Computed values

## rhombohedral Ge$_{2}$H$_{2}$O$_{3}$ (R$\bar{3}$)
PET-MAD-S 1.6+D3(BJ) (machine-learned potential) results
cell volume (hexagonal axes): 1120 Å³
number of atoms in the cell: 84